DFT results

We ran r2SCAN+U and HSE06 on GdMnGe2O7 [Cmme] and found that its max. polar LO freq. is 862 cm^-1.
When tetragonal ordered ZrNbSi₀.₂₅Ge₀.₇₅ [I4mm] is calculated with r²SCAN, the ΔEf is -0.78 eV per atom.
We ran r2SCAN+D3(BJ)-ATM on KICl2 [P63/mmc] (remark: without LO-TO splitting) and found that its top zone-centre optical mode is 284 cm^-1.
We ran r²SCAN on orthorhombic TcCsO₄ [Pnma] and found that its hole effective mass along the b axis is 6.9 m_0, its effective hole mass parallel to a is 31 m_0 and its hole effective mass along the c axis is 32 m_0.
When cubic Hf₃SiO₈ [P-43m] is calculated with r²SCAN, the Fröhlich coupling constant α for electrons is 3.47, the Eb (electron polaron) is 271 meV, the polaron effective mass m*p (electron) is 4.5 m_0, the Fröhlich polaron coupling constant for holes is 5.49, the polaron binding energy Ep (holes) is 444 meV and the effective longitudinal optical phonon frequency is 74 meV.
We ran HSE on orthorhombic IrCoGe₂ [Pmc2₁] (lattice parameters set to RuIrGe₂ values) and found that its calculated electronic band gap is 0.00 eV.
When the (001) surface of tetragonal Cu₄MgP₂ [P4₂/mnm] (3.7-Å-thick slab) is calculated with HSEsol (remark: doubtful), the calculated electronic band gap is 0.53 eV.
We ran GGA-PBEsol on trigonal ordered Ti₀.₅Hf₀.₅Mn₂ [P-3m1] (remark: without LO-TO splitting) and found that its top zone-centre optical mode is 345 cm^-1.
We ran r²SCAN on VMo3Ga2C2 [P3m1] and found that its shear modulus G is 109 GPa, its modulus of elasticity in tension is 277 GPa, its Poisson ratio (ν) is 0.27, its ρ is 8.10 g/cm^3, its B is 195 GPa and its elastic anisotropy index Aᵁ is 0.53.
We ran r²SCAN on triclinic Bi₉YBa₁₀O₃₀ [P-1] and found that its calculated band gap in the presence of spin-orbit coupling is 0.62 eV.
We ran r²SCAN on tetragonal ScCu₂GdO₂Se₂ [P4mm] and found that its energy above the ground-state hull is 57 meV atom⁻¹, its energy of cohesion is 5.39 eV per atom and its ρ is 6.84 g/cm^3.
When an amorphous solid of 21.0% Se, 79.0% Te by atoms is calculated with r2SCAN+rVV10 (remark: a learned potential made the glass), the mass density is 5.59 g/cm^3.